With r2SCAN+U, we obtain for Ba4LaPu3O12 [C2/m] a cell volume V (40 atoms) of 692.0 Å³.
Calculations on Hg₃ZnS₂Te₂ [P3m1] with WC yield a cell volume V of 226.2 Å³ and a number of atoms in the cell of 8.
Calculations on In₃AlPSb₃ [Amm2] with PET-MAD-S 1.6+D3(BJ) (machine-learned potential) yield a cell volume of 489.9 Å³ and a number of formula units Z of 2.
With optB86b-vdW, we obtain for holmium scandate (HoScO₃) [Cmcm] a unit cell volume (Z = 4) of 235.2 Å³.
Calculations on YReCo [Imma] with r2SCAN yield a volume of the conventional unit cell (Z = 4) of 207.4 Å³.
Calculations on InZrS₂ [P6₃/mmc] with r2SCAN yield a unit cell volume (Z = 2) of 198.7 Å³.
With r2SCAN, we obtain for Mn₃GaC [Pm3̄m] a unit cell volume (5 atoms) of 62.95 Å³ and a volume per atom of 12.59 Å³.
Calculations on LiIn₂AsS₂ [I4̄m2] with vdW-DF-cx yield a unit cell volume of 300.2 Å³ and a number of atoms in the cell of 12.